r2SCAN with HSE06's shift predicts that a-Al$_{2}$O$_{3}$-GeO$_{2}$-B$_{2}$O$_{3}$ (23 mol% GeO$_{2}$ and 8.8 mol% B$_{2}$O$_{3}$, balance Al$_{2}$O$_{3}$) (remark: a learned potential made the glass) has a calculated Tauc gap of 4.964 eV and an index of refraction (n) for 633 nm light of 1.705.